r²SCAN run on LuScIn (P63/mmc, no. 194) finished: unscreened plasma frequency = 3.03 eV, root mean square (RMS) electron velocity on the Fermi surface = 3.06 ×10⁵ m/s, interconnect figure of merit ρλ = 18.4 ×10⁻¹⁶ Ω m², minimum plasma frequency = 2.76 eV, highest plasma frequency ωp in any direction = 3.50 eV, ρ0λ along the best axis = 13.9 ×10⁻¹⁶ Ω m²